We ran r²SCAN with HSE06 band edges on antisite Se on the Zn sublattice (SeZn) in cubic ordered Mg0.125Zn0.875Se (F-43m, cubic) (Wyckoff 4b, (x, y, z) = (0.5, 0.5, 0.5)) and found that its charge-state transition level (2−/−) referenced to the VBM is 2.02 eV and its charge-state transition level (2−/−) under the CBM is 0.47 eV.

When orthorhombic Sc2TiSi3 (Cmcm, orthorhombic) is calculated with the RPA on formation and cohesion (on r²SCAN's orbitals) (remark: from hcp Ti), the random-phase-approximation (RPA) formation energy is -0.74 eV atom⁻¹.

When monoclinic HfZrSn2O6 (P2_1/c, monoclinic) is calculated with r²SCAN+rVV10, the magnetic moment is 0.0 μ_B/atom.

When the (010) surface of Mg4TeSe3 (Pmn21) is calculated with r²SCAN+rVV10, the surface energy per unit area is 0.5 J/m^2.

We ran rVV10 on trigonal PtSSe (P3m1, trigonal) (6 GPa) and found that its volume per atom is 18 Å3/atom.

When rhombohedral CrSiSe3 (R-3, rhombohedral) (at a temperature of 300 K) is calculated with r²SCAN+rVV10, the κ_lat (a axis) is 26 W m⁻¹ K⁻¹, the κL,b is 26 W m⁻¹ K⁻¹ and the lattice part of the thermal conductivity along c is 2.2 W m⁻¹ K⁻¹.

We ran r²SCAN shifted to the HSE06 gap on rhombohedral Na4Tl3CoO8 (R-3m, rhombohedral) and found that its theoretical optical absorption onset relative to Eg is 0.35 eV, its direct absorption onset at α = 10 μm⁻¹ is 3.72 eV, its direct optical absorption coefficient α at λ = 589 nm is 0.00 per μm and its theoretical maximum power conversion efficiency of a 0.5 μm thick solar cell from direct absorption is 9.1 %.

We ran r²SCAN with HSE06 band edges on Sn on In's site in InGa3O6 (P-1) (in the growth that favours it most) (remark: further charges may be stable) and found that its formation energy in the +1 charge state with the Fermi level at the valence band maximum is -3.16 eV and its formation energy in the 0 charge state with the Fermi level at the valence band maximum is 0.57 eV.

We ran r²SCAN+rVV10 with HSE06 band edges on a Zn monovacancy (VZn) in orthorhombic La2MgZnTe5 (Cmc2_1, orthorhombic) (defect formation energy minimized over growth conditions) (remark: further charges may be stable) and found that its ΔHf (EF = E_VBM + Eg/2) is 0.89 eV.

We ran r²SCAN on MgCuP (P4/nmm) and found that its ratio of bulk modulus to shear modulus is 2.02, its longitudinal sound velocity is 6.14 km s⁻¹, its shear wave velocity is 3.36 km s⁻¹, its Debye velocity is 3.74 km s⁻¹, its TD is 452 K and its theoretical minimum κL is 1.2 W m⁻¹ K⁻¹.

We ran r²SCAN+rVV10 on rhombohedral AgIn4SnSe8 (R3m, rhombohedral) and found that its ΔEf is -0.6 eV atom⁻¹.

When tetragonal YFe4Sb2 (P4_2/mnm, tetragonal) is calculated with r²SCAN, the Fe-site μ_spin magnitude (incl. SOC) is 2.77 Bohr magnetons and the total spin mag. moment incl. SO coupling is 10.52 μB per formula unit.

We ran r²SCAN on SrInRuO5 (Pna21) and found that its density is 6.26 g/cm3, its decomposition energy (negative if stable) is 47 meV per atom and its cohesive energy Ec is 4.98 eV atom⁻¹.

We ran r²SCAN + SOC on holes in orthorhombic caesium tetrachloroaluminate (Pnma, orthorhombic) (remark: The holes are so heavy that they may hop rather than move in bands, which the calculation assumes) and found that its S (300 K, doping 1e+18 cm⁻³) is 714 uV/K, its S (300 K, doping 1e+19 cm⁻³) is 515 uV/K, its S (300 K, doping 1e+20 cm⁻³) is 317 uV/K and its S (300 K, doping 1e+21 cm⁻³) is 120 uV/K.

When ZrFe4B2 (P42/mnm) is calculated with r²SCAN, the B0 is 186 GPa.

We ran r²SCAN on the (2 0 1) L10 MnGa surface (P4/mmm, tetragonal) and found that its surface energy per unit area is 1.4 J/m^2.

We ran r²SCAN+rVV10 on a hexagonal MoP(10-11)/B1 CdO(100) stack, coincidence cell 2 (remark: this method failed a lab check: work of separation) and found that its work per unit area to separate the interface into two free surfaces is 1.60 J/m^2.

We ran GAM on the (0 0 1) orthorhombic AgSn2Bi surface (Cmcm, orthorhombic) (4.3-Å-thick slab) and found that its density of electronic states g(E) within roughly 0.2 eV on either side of the Fermi level is 0.436 states/eV per atom.

We ran r²SCAN on tetragonal YRu2Si2 (I4/mmm, tetragonal) and found that its unscreened Drude plasma energy is 4.67 eV, its minimum unscreened plasma energy over polarizations is 4.21 eV, its position of the lowest plasmon resonance is 18.24 eV, its solar energy absorption of an opaque layer is 48 %, its luminous transmittance of a 10 nm thick film is 30 % and its hyperbolic bandwidth is 0.00 eV.

When monoclinic Na2ErSbTe4 (P2/m, monoclinic) is calculated with r²SCAN+rVV10, the hole effective mass mh* at 10° from [100] is 0.16 m_e, the m* of holes at 10° from the normal to (001) is 0.78 m_e and the hole effective mass along b is 0.84 m_e.

We ran r²SCAN on monoclinic Cu2HgSiTeS3 (Cm, monoclinic) and found that its E above hull is 91 meV per atom, its cohesive energy Ec is 3.38 eV atom⁻¹, its density is 5.66 g/cm3 and its formation energy per atom including spin-orbit coupling is -0.377 eV atom⁻¹.

When K2Li2PaSe4 (C2/m) is calculated with r²SCAN+rVV10, the elastic tensor component C44 is 9.6 GPa, the elastic tensor component C55 is 14.9 GPa, the elastic tensor component C66 is 23.9 GPa, the elastic tensor component C15 is 1.3 GPa, the elastic tensor component C25 is -0.8 GPa and the elastic tensor component C35 is 1.4 GPa.

We ran r²SCAN on the N interstitial (N_i) in amorphous La2O3 (arithmetic mean over sites, Fermi level at EV, with respect to molecular N2) (remark: the same calculation in HSE06 failed its lab check; a learned potential made the glass) and found that its ΔHf of the defect, charge state +1 is 1.31 eV, its ΔHf of the defect, charge state 0 is 2.57 eV, its ΔHf of the defect, charge state -1 is 4.10 eV, its ΔHf of the defect, charge state -2 is 6.42 eV and its ΔHf of the defect, charge state -3 is 8.10 eV.

We ran SOGGA on tetragonal Rh4Cu (I4/m, tetragonal) and found that its density of electronic states g(E) within roughly 0.4 eV on either side of the Fermi level is 1.244 states/eV per atom.